DFT results

* TlAcMn2O6 in Imm2: HSE06 hybrid DFT calculated band gap 0.00 eV
* NaCrAs2O7 in C2: HSE06 hybrid DFT calculated least direct gap 4.61 eV
* α-quartz SiO2 in P3_221, (Sn_Si + Mg_Si) complex: r2SCAN meta-GGA (remark: the host may rearrange around Mg_Si–Sn_Si(+2)) metastable transition level above valence band (+2/+1) -0.42 eV
* Ti3Ni2Zn in P4/mmm: r2SCAN meta-GGA bulk modulus 143 GPa
* Ba3MgAg in Cmcm: r2SCAN meta-GGA formation energy -0.07 eV per atom
* RbK2PuF6 in P2_1/c: r2SCAN meta-GGA net magnetic moment 0.50 μB per atom
* BaGaAlO4 in C2: r2SCAN meta-GGA bulk modulus 78 GPa
* AgCuS in Cmcm, Cd_Ag defect, optimal growth conditions for forming the defect: r2SCAN with HSE06 band edges formation energy with Fermi level in mid gap 1.57 eV
* Ba2Ag3GaAl4 in P-4m2: r2SCAN meta-GGA nearest neighbours (Ag–Al) 2.69 Å, nearest neighbours (Ga–Al) 2.69 Å, nearest neighbours (Ba–Al) 3.51 Å
* ordered In0.5Ga0.5S in I4/mcm, at a temperature of 300 K: r2SCAN meta-GGA median speed (heat carriers along the best direction) 3.1 km/s, median lifetime (heat carriers along the best direction) 2.0 ps
* Sm(OH)2Cl in Pnma: r2SCAN meta-GGA elastic constant (C11) 84.5 GPa, elastic constant (C12) 46.1 GPa, elastic constant (C13) 11.8 GPa, elastic constant (C22) 146 GPa, elastic constant (C23) 53.4 GPa, elastic constant (C33) 78.3 GPa
* FeGa in R-3m: r2SCAN meta-GGA absorption of a small sphere in water (400 to 700 nm) 15 μm²/μm³, absorption of a small sphere in water (700 to 1350 nm) 3.6 μm²/μm³
* Pb3SnBr8 in R-3m: r2SCAN+rVV10 shifted to the HSE06 gap refractive index at long wavelengths 2.21, electronic permittivity 4.89, refractive index at 589 nm 2.33, birefringence at long wavelengths 0.085, birefringence at 589 nm 0.093, Abbe number 14
* Ba3YIr2O9 in P63/mmc: r2SCAN meta-GGA (remark: may be too low, without LO-TO splitting) highest phonon frequency 788 cm-1
* KTl4Se2I in I4/mcm, (001) surface: band alignment in G0W0 (on r2SCAN's bands) surface ionisation energy by G0W0 at the most stable face 5.04 eV, surface electron affinity by G0W0 at the most stable face 3.98 eV
* Tm2Te3 in Fddd: r2SCAN+rVV10 bulk over shear modulus 1.48, longitudinal sound speed 3.18 km/s, transverse sound speed 1.90 km/s, mean sound speed 2.10 km/s, Debye temperature 195 K, minimum lattice thermal conductivity 0.38 W/(m K)
* Ta2WVC2 in Pm: PET-OMat-S (machine-learned potential) lowest optical phonon at the zone centre (negative if imaginary) 127.2 cm⁻¹
* La2Co2Zn3 in C2/m: r2SCAN meta-GGA log moment slope with log volume 1.45, hydrostatic bulk modulus 64.8 GPa
* V2MoAu in P4/mmm, (110) surface, 11.0 Å thick: HSE06 hybrid DFT (remark: doubtful: it includes the strain energy of another functional's geometry) surface energy 2.16 J/m²
* Ba2Sn2Sb2As in C2/m, antimony-121 Mössbauer spectra: r2SCAN+rVV10 isomer shift against InSb (Sb) -0.32 mm/s, quadrupole coupling (Sb) 9.38 mm/s, field gradient Vzz (Sb) -21.4 ×10²¹ V/m², field gradient's asymmetry (Sb) 0.35
* CsCdP3O9 in Pnma, interstitial H: DD-RSH-CAM transition level above valence band (+1/-1) 6.15 eV, transition level below conduction band (+1/-1) 3.40 eV
* Mg5Pt6Sb in Immm, antimony-121 Mössbauer spectra: r2SCAN meta-GGA isomer shift against InSb (Sb) 1.71 mm/s, quadrupole coupling (Sb) -2.60 mm/s, field gradient Vzz (Sb) 5.94 ×10²¹ V/m², field gradient's asymmetry (Sb) 0.76
* CdI2-type HfS2, N_S defect, optimal growth conditions for forming the defect: r2SCAN+rVV10 with HSE06 band edges formation energy with Fermi level at valence band top (charge +1) 2.32 eV
* Se_Si at the MoSi2(001)/Si(110) interface, 2D concentration of 1.59×10¹⁴ atoms per cm²: r2SCAN meta-GGA (remark: an idealized interface; this method failed its lab check) electron barrier 0.39 eV, hole barrier 0.39 eV